At the DFT-LDA level, LiAlPCl in R3m shows a cell volume V (hexagonal axes, 12 atoms) of 253.1 Å³. According to HSE06 hybrid DFT, La4O4Se3 in Amm2, #38 has a cell volume V of 463.5 Å³ and a number of atoms in the cell of 22. At the r²SCAN0 level, ferruccite (NaBF4) in Cmcm shows a unit-cell volume (24 atoms) of 275.3 Å³. At the HSE06 hybrid DFT level, Mg3Se2S in P63/mmc, #194 shows a volume of the unit cell of 702.7 Å³ and a number of formula units Z of 6. At the r2SCAN meta-GGA level, Li2AgF6 in P42/mnm, #136 shows a cell volume V of 201.4 Å³ and a number of formula units Z of 2. At the MACE-MPA-0 (machine-learned potential) level, Pb3HgSnS5 in R3m, #160 shows a conventional cell volume (hexagonal axes, Z = 3) of 763.9 Å³. At the PET-OMat-S (machine-learned potential) level, TlCaLaMoO6 in F-43m, #216 shows a cell volume (40 atoms) of 580.6 Å³. At the r2SCAN meta-GGA level, CaPbO3 in Ima2, #46 shows a cell volume of 278.8 Å³, a number of formula units Z of 4 and a volume per atom of 13.94 Å³. According to MS0, TiFe2Cr in P4/mmm, #123 (remark: doubtful) has a unit cell volume (4 atoms) of 48.60 Å³. According to SevenNet-l3i5 (machine-learned potential), Mg2Rh in C2/m, #12 has a unit-cell volume of 102.5 Å³, a number of atoms in the cell of 6 and a volume per atom of 17.09 Å³. At the SevenNet-l3i5 (machine-learned potential) level, Fe3CoPt3Ni5 in Pmm2, #25 shows a volume of the unit cell (Z = 1) of 149.9 Å³. According to PET-OMAD-S (machine-learned potential), In5Te2SeS2 in R-3m has a unit-cell volume (hexagonal axes) of 755.9 Å³, a number of formula units Z of 3 and a volume per atom of 25.20 Å³. At the TM level, Ga3BN2P2 in P3m1 shows a cell volume V (Z = 1) of 108.1 Å³. At the MACE-MPA-0+D3(BJ) (machine-learned potential) level, Zn2AsI in P3m1, #156 shows a volume of the conventional unit cell of 110.8 Å³ and a number of atoms in the cell of 4. At the DFT (PBEsol) level, HfTi3Cr2Si4 in Amm2, #38 shows a unit-cell volume (20 atoms) of 285.7 Å³. According to PET-OMAD-S (machine-learned potential), In6GaSb2As5 in R3m, #160 has a unit cell volume (hexagonal axes, 42 atoms) of 1224 Å³ and a volume per atom of 29.15 Å³.